DFT results

Calculations on Pt2K4Rb5C4I5 in C2/m with r2SCAN+rVV10 yield a cell volume V of 1454 Å³ and a number of atoms in the cell of 40.
With DFT-PBEsol, we obtain for cubic BaCl2 in Fm-3m a cell volume V (12 atoms) of 376.9 Å³.
With MS2, we obtain for PbSiO3 in Pm-3m a cell volume V of 50.83 Å³ and a number of atoms in the cell of 5.
Calculations on In4Rb4PoTe3 in Cm with PET-MAD-S 1.6 (machine-learned potential) yield a cell volume V (24 atoms) of 957.7 Å³.
With DFT-r2SCAN, we obtain for CdTl2As2Te5 in R3m a cell volume V (hexagonal axes) of 958.5 Å³, a number of atoms in the cell of 30 and a volume per atom of 31.95 Å³.
With DFT-r2SCAN, we obtain for BeMg6B14O26F4 in F23 a cell volume V (Z = 4) of 1791 Å³ and a volume per atom of 8.780 Å³.
With MACE-MPA-0 (machine-learned potential), we obtain for Hg2ZnTeSe2 in Cmc2_1 a cell volume V (Z = 4) of 725.9 Å³.
With r2SCAN+rVV10, we obtain for Sc3GaO in P63/mmc a cell volume V (Z = 2) of 164.2 Å³ and a volume per atom of 16.42 Å³.
Calculations on AgIn2PSe2 in I-4m2 with DFT-r2SCAN yield a cell volume V (12 atoms) of 327.5 Å³.
Calculations on Cd2LiAg2Au4 in Cm with PET-OMAD-S (machine-learned potential) yield a cell volume V (18 atoms) of 305.9 Å³ and a volume per atom of 16.99 Å³.
With DFT-r2SCAN, we obtain for In2AuSc in P4/mmm a cell volume V of 82.56 Å³, a number of atoms in the cell of 4 and a volume per atom of 20.64 Å³.
Calculations on SrMnIn3 in Pm-3m with DFT (LDA) yield a cell volume V (5 atoms) of 122.6 Å³.
With SevenNet-0 (machine-learned potential), we obtain for GaMnAg2Se4 in Aem2 a cell volume V of 831.6 Å³ and a number of formula units Z of 4.
With DFT-r2SCAN, we obtain for ZrHfPb2O6 in Cm a cell volume V of 290.0 Å³ and a number of formula units Z of 2.
Calculations on LaTi2Al20 in Fd-3m with rVV10 yield a cell volume V (Z = 8) of 3207 Å³.
Calculations on MgNa2F4 in I4/mmm with PBE+D3(BJ) yield a cell volume V (Z = 2) of 178.4 Å³ and a volume per atom of 12.74 Å³.